Simulation summary

| compound | symmetry | theory | result |
|---|---|---|---|
| YRh4Zn3 | P4/mmm | DFT (r2SCAN) | energy above hull 26 meV/atom; cohesive energy 4.33 eV/atom; states at Fermi level 0.45 per eV per atom; unenhanced Sommerfeld coefficient 8.48 mJ/(mol K²); density 9.75 g/cm³ |
| Zr4NbTe4 | I4/m | DFT (r2SCAN) | energy above hull 0.0 meV/atom; cohesive energy 5.18 eV/atom; states at Fermi level 0.46 per eV per atom; unenhanced Sommerfeld coefficient 9.72 mJ/(mol K²); density 7.18 g/cm³; formation energy with spin-orbit coupling -0.918 eV/atom |